Calculated properties

KBeP [C2/m] was studied in r2SCAN+rVV10, where its unit cell volume equals 267.0 Å³ and its number of formula units Z equals 4. Li₂Nb₃B₄O₃ [No. 164] was studied in DFT (PBE), where its cell volume V equals 122.3 Å³ and its number of atoms in the cell equals 12. AgSeF₅ [No. 9] was studied in DFT (r2SCAN), where its unit-cell volume (28 atoms) equals 403.2 Å³. Within r2SCAN+rVV10, Si₄As₂Te₃ [No. 147] is found to have a unit cell volume (36 atoms) of 1077 Å³ and a volume per atom of 29.91 Å³. ZnGePAs [No. 160] was studied in DFT (PBEsol), where its unit cell volume (hexagonal axes, 12 atoms) equals 254.2 Å³. LiSc₃Te₄ [No. 139] was studied in r2SCAN+rVV10, where its unit-cell volume equals 401.4 Å³ and its number of formula units Z equals 2. Within DFT (r2SCAN), SrAg₄Ge₂ [No. 65] is found to have a conventional cell volume (Z = 2) of 285.2 Å³. ordered In₀.₃₇₅Ga₀.₅Al₀.₁₂₅Se [No. 156] was studied in PBE+D3(BJ), where its unit cell volume equals 419.1 Å³ and its number of atoms in the cell equals 16. CuCrSe₂ [No. 160] was studied in MACE-MPA-0 (machine-learned potential), where its conventional cell volume (hexagonal axes) equals 236.1 Å³ and its number of formula units Z equals 3. KNa₂Pu₂O₇ [No. 63] was studied in DFT (r2SCAN), where its cell volume V equals 721.4 Å³ and its number of atoms in the cell equals 48. LaSn [No. 65] was studied in DFT (r2SCAN), where its cell volume equals 240.1 Å³ and its number of formula units Z equals 4. Th(NO₃)₂(OH)₂·2H₂O [No. 15] was studied in hybrid DFT (HSE06), where its unit cell volume equals 766.1 Å³, its number of atoms in the cell equals 76 and its volume per atom equals 10.08 Å³. Within DFT (PBE), VCr₃N₄ [No. 47] (remark: not the ground state; doubtful) is found to have a unit cell volume of 71.19 Å³ and a number of atoms in the cell of 8. Within EAM (force field), Ag₅Pt₄Ni [No. 47] is found to have a unit cell volume (Z = 1) of 151.1 Å³. Within MS2, ScRh3 [Pm-3m] is found to have a cell volume (Z = 1) of 58.64 Å³ and a volume per atom of 14.66 Å³. TiMo₂Si₂C₅ [No. 160] was studied in optPBE-vdW, where its cell volume (hexagonal axes, Z = 3) equals 361.1 Å³.